First-principles data

C_O in orthorhombic WLu₂O₆ [#19] (4a position with (x, y, z) = (0.18, 0.64, 0.82)) was studied in r2SCAN with HSE06 band edges (remark: further charges may be stable), where its full width at half maximum of the emission band at 300 K for hole capture at charge +1 equals 0.72 eV.

Within r²SCAN, GdAlO3 [Ia-3] (remark: the magnetic order is undecided) is found to have a maximum atomic magnetic moment μ_max of 6.88 μ_B, a spontaneous magnetization of 0.68 T and an energy advantage of parallel spin alignment over the best alternative arrangement of -3 meV per magnetic atom. In the lab, GdAlO3 (Pnma) shows an ordered moment of 6.1 μB (for Gd, below 0.83 of the Néel temperature, neutron diffraction).

Pt4Ag3 [I4/mmm] was studied in HSE06, where its calculated band gap equals 0.00 eV.

Va_Ni× in cubic InNiIrSc [#216] (cell size N_atoms = 32) was studied in PBEsol, where its N(E) within ~0.4 eV of E_F equals 0.557 states/eV per atom.

monoclinic TiLi₂O₃ was studied in r²SCAN, where its mass-specific isochoric heat capacity at 298 K equals 1.01 J/g·K.

Within r2SCAN+rVV10, tetragonal Li₂KRbTe₂ [#99] is found to have a heat of formation of -1.25 eV atom⁻¹.

rhombohedral GaS [#166] was studied in r2SCAN+rVV10 and r2SCAN, where its frequency of the strongest IR mode equals 293 1/cm, its absolute infrared intensity of the most intense band equals 470 km/mol, its ΣI_IR equals 512 km/mol and its maximum polar LO phonon wavenumber equals 360 1/cm.

PbTi₃O₇(001) with a MoSe₂(0001) overlayer was studied in r2SCAN+rVV10, where its work of separation per unit area equals 0.314 J/m2, its minimum interfacial distance equals 2.86 Å and its interfacial dipole shift equals -0.101 eV.